formula, symmetry, theory, result
LuTaN2, "P6_3/mmc, no. 194", HSE06, volume of the conventional unit cell (8 atoms) 92.20 Å³
Sb3As, "R-3m, no. 166", PET-OMAD-S (machine-learned potential), "unit-cell volume (hexagonal axes, Z = 6) 665.8 Å³; volume per atom 27.74 Å³"
Li3CuO2(O2)2, "C2/m, no. 12", PBE, volume of the unit cell 191.6 Å³; number of formula units Z 2
Mg2Pd3Sn, P-3m1, PBEsol, unit cell volume 96.89 Å³; number of formula units Z 1
AlB6N6As, "Fmm2, no. 42", PBE+D3(BJ), unit cell volume 602.8 Å³; number of atoms in the cell 56
CdPt3O6, "Cmmm, no. 65", r²SCAN, volume of the conventional unit cell (20 atoms) 234.8 Å³
Li2B2ZrO6, "R-3m, no. 166", MACE-MPA-0 (machine-learned potential), volume of the unit cell (hexagonal axes) 379.5 Å³; number of formula units Z 3
Pt2AuCu5, I4/mmm, HSE12, unit cell volume (16 atoms) 217.0 Å³; volume per atom 13.56 Å³
L10 VIr, "P4/mmm, no. 123", PBEsol, unit cell volume (2 atoms) 26.98 Å³
LaZnP, Cmcm, PET-OMat-S (machine-learned potential), volume of the unit cell (Z = 4) 253.4 Å³
RbTaOIBr3, "P1, no. 1", r²SCAN+D3(BJ), cell volume V (Z = 1) 211.0 Å³
FeSb3C8N8H20F24, "P1, no. 1", HSE06+D3, cell volume V (Z = 1) 721.9 Å³; volume per atom 11.28 Å³